At the r2SCAN+rVV10 level, monoclinic US₂I₂ [#12] shows a computed smallest direct band-gap energy E_g,dir of 1.00 eV and a computed SOC-corrected band gap of 0.87 eV. According to hybrid DFT (HSE06), trigonal GaGeSe₃ [#162] has a computed smallest direct band-gap energy E_g,dir of 1.63 eV and a computed SOC-corrected band gap of 1.30 eV. According to hybrid DFT (HSE06), rhombohedral NpTi₄S₈ [#166] has a computed smallest direct band-gap energy E_g,dir of 0.71 eV. According to hybrid DFT (HSE06), Al4GeSiTe2 [Cm] has a computed smallest direct band-gap energy E_g,dir of 1.28 eV.